compound & method & size of the longitudinal piezoelectric coefficient d along c [pC/N] \\
\hline
chalcopyrite magnesium silicon nitride & r2SCAN, for one domain at 0 K & 0.0 \\